{"formula": "Cs2PdCrS4", "sg": "Fddd", "xc": "r2SCAN + SOC", "Eg (r2SCAN+SOC) [eV]": 0.41}
{"formula": "CuCr4RhSe8", "sg": "F-43m", "xc": "DFT-r2SCAN", "energy above hull (E_hull) [meV/atom]": 68, "atomization energy per atom [eV/atom]": 3.76, "crystal density [g cm⁻³]": 5.90}